Calculated properties

Task: estimate the DFT-r2SCAN result for monoclinic V3TlS5 (No. 12).
Answer: computed band gap E_g of the nonmetallic spin channel 0.57 eV

Q: What does DFT-r2SCAN give for rhombohedral Zn3SrRb2F12 (No. 166)?
A: The computed band gap E_g of the nonmetallic spin channel is 6.58 eV.

Q: What does DFT-r2SCAN give for trigonal Cd2RbCs3F9 (No. 164)?
A: The computed band gap E_g of the nonmetallic spin channel is 5.39 eV.

Q: What does r2SCAN+U give for tetragonal Mg6CuCaO8 (No. 123)?
A: The computed band gap E_g of the nonmetallic spin channel is 3.32 eV.

Task: estimate the DFT-r2SCAN result for cubic MgNaFr2F6 (No. 225).
Answer: computed band gap E_g of the nonmetallic spin channel 7.96 eV

Task: estimate the r2SCAN+U+rVV10 result for rhombohedral Cu4Ca3CsCl12 (No. 155).
Answer: computed band gap E_g of the nonmetallic spin channel 4.22 eV

Task: estimate the r2SCAN+rVV10 result for Rb6NbP4 (P63mc).
Answer: computed band gap E_g of the nonmetallic spin channel 1.27 eV